DFT results

We ran r2SCAN+D3(BJ)-ATM on a germanium-on-antimony substitution (next to 1 Ga and 3 In) in In₂Ga₆As₅Sb₃ (P3m1) (1 of 9 replaced) and found that its substitution energy E_sub is 0.09 eV.